Calculated properties

1. monoclinic IrSb₂ (P2₁/c, no. 14), temperature: 600: HSE lattice thermal conductivity in its best direction at 600 K by the Boltzmann equation in HSE06 11.38 W/(m K), mean lattice thermal conductivity with one isotope of each element at 600 K by the Boltzmann equation in HSE06 10.57 W/(m K), share of the heat-carrying phonons' scattering that is by four-phonon collisions at 600 K by the Boltzmann equation in HSE06 5.8 %, free path beyond which half of the heat is carried at 600 K by the Boltzmann equation in HSE06 56.6 nm, lattice thermal conductivity along a at 600 K by the Boltzmann equation in HSE06 10.21 W/(m K), lattice thermal conductivity along b at 600 K by the Boltzmann equation in HSE06 10.98 W/(m K)